Calculated properties

MnSiO$_4$ (I4$_1$md) by DFT-HSE06 => net magnetic moment 0.00 μB/formula unit
KLi$_2$VSi$_4$O$_{12}$ (C2) by DFT-r2SCAN => total magnetic moment 0.00 μB/formula unit
Mg$_4$P$_6$N$_{12}$Te (R3m) by DFT-r2SCAN => magnetic moment 0.00 μB/formula unit
BaPbS$_2$ (C2/c) by r2SCAN+rVV10 => total spin moment per formula unit 0.00 μB
ullmannite nickel antimony sulfide by r2SCAN+rVV10 => total magnetic moment 0.00 μB per formula unit
Y$_5$Pb$_3$ (P6$_3$/mcm) by revPBE+D3 => total spin moment 0.00 μB per formula unit
LaGeSbO$_6$ (P312) by DFT-r2SCAN => total magnetic moment per formula unit 0.00 μB
Ni3Pd3Te4 (Cm) by DFT-r2SCAN => net magnetic moment per formula unit 0.00 μB
AgTaO3 (R-3) by DFT-r2SCAN => net moment 0.00 μB per formula unit
Cs$_2$GaVCl$_6$ (Fm$\bar{3}$m) by r2SCAN+U+rVV10 => magnetic moment per formula unit 0.00 μB
Ra$_4$YIr$_3$O$_{12}$ (R$\bar{3}$m) by DFT-r2SCAN => net moment 0.00 μB per formula unit
UPSe (P4/nmm) by DFT-r2SCAN => total spin moment per formula unit 2.49 μB
Sc$_2$MnAlO$_6$ (P4/mmm) by DFT (LDA) (remark: doubtful; another spin order may be lower) => magnetic moment 2.22 μB/formula unit
BaCu$_3$O$_4$ (Cmmm) by DFT-r2SCAN (remark: other calculations of this phase find no net moment) => total spin moment 1.00 μB per formula unit
Ti$_6$Ir$_2$C$_5$ (R$\bar{3}$m) by DFT-r2SCAN => magnetic moment 0.00 μB/formula unit
LiCr$_{15}$O$_{16}$ (Pmmm) by r2SCAN+U => magnetic moment per formula unit 3.00 μB
rocksalt barium oxide by DFT-r2SCAN => net magnetic moment 0.00 μB per formula unit
BeB$_2$ (beryllium diboride) (Cmcm) by DFT-r2SCAN => magnetic moment 0.00 μB/formula unit
YIrI (P$\bar{3}$m1) by r2SCAN+rVV10 => total spin moment 0.00 μB/formula unit
CsTlPdF6 (F-43m) by DFT-r2SCAN => total magnetic moment 0.00 μB/formula unit
Rb2PdC2 (P-31m) by DFT-r2SCAN => magnetic moment per formula unit 0.00 μB
Na$_3$SnS$_3$ (C2/m) by r2SCAN+rVV10 => magnetic moment 0.00 μB/formula unit
Mn2NH2 (C2/m) by DFT-r2SCAN => net magnetic moment 0.00 μB/formula unit
CuGaI4 (Pban) by vdW-DF-cx => magnetic moment per formula unit 0.00 μB